| crystal | space group | system | method | remark | result |
|---|---|---|---|---|---|
| monoclinic HfO₂ | - | defect pair of a Hf vacancy and Sn substituting for Hf | DFT-HSE06 | the host may rearrange around Sn_Hf–v_Hf(-2); Sn_Hf–v_Hf can rearrange into a lower defect | magnetic moment (q = -2) 0 μB |
| Al₄Cu₅ | No. 139 | (1 1 0) face, 22.2 Å thick layer | DFT-PBEsol | - | E_vac − E_F 4.6 eV |
| SnLa₂SrC | No. 123 | - | DFT-r2SCAN | - | mean Bader basin volume V_Bader of Sr 20.0 Å3; mean Bader basin volume V_Bader of La 25.7 Å3; mean Bader basin volume V_Bader of Sn 53.8 Å3; mean Bader basin volume V_Bader of C 19.9 Å3 |
| ordered PbSe₀.₅Te₀.₅ | No. 141 | (1 1 0) face, 8.9 Å thick layer | DFT-r2SCAN | - | E_vac − E_CBM 3.6 eV |
| Sr2ZnAl | R3m | - | r²SCAN+rVV10 | - | modulus of elasticity in shear 12 GPa; Young modulus 31 GPa |
| FeNbTe3 | P21/m | - | DFT-r2SCAN | - | incompressibility 20 GPa |
| Rb3ThPu2S6 | C2/m | - | r²SCAN+rVV10 | - | atomic volume 29 Å³/atom |
| Zr₃MnSe₈ | No. 166 | - | r²SCAN+rVV10 | - | interlayer slip barrier per unit area 2.35 meV/Å²; barrier height for layer gliding (at the higher-barrier gap where there are two) 2.35 meV/Å² |
| CrHf₆Te₂ | No. 189 | - | DFT-r2SCAN | - | mean Bader basin volume V_Bader of Hf 18.2 Å3; mean Bader basin volume V_Bader of Cr 20.0 Å3; mean Bader basin volume V_Bader of Te 29.1 Å3 |
| triclinic VFeO₄ | No. 2 | - | r²SCAN+U | without scattering by spins | BTE-calculated LTC along the a axis at 300 K using r2SCAN+U 3.58 W m-1 K-1; lattice thermal conductivity along the b axis at 300 K (BTE, r2SCAN+U) 3.50 W m-1 K-1; r²SCAN+U Boltzmann transport lattice thermal conductivity κ_lat along [001] at 300 K 3.26 W m-1 K-1; largest principal value of the r2SCAN+U BTE lattice thermal conductivity tensor at 300 K 3.74 W m-1 K-1; average κ_L at 300 K without isotope scattering (r2SCAN+U, phonon BTE) 3.47 W m-1 K-1 |